DFT results

| Crystal | Symmetry | Method | Result |
|---|---|---|---|
| cubic Ba₄NaO₁₂Sb₃ | #229 | revPBE+D3 | volume of the conventional unit cell (Z = 2) 579.6 Å³ |
| cubic hafnium(IV) nitride | - | DFT-PBEsol | cell volume 291.5 Å³; number of formula units Z 4 |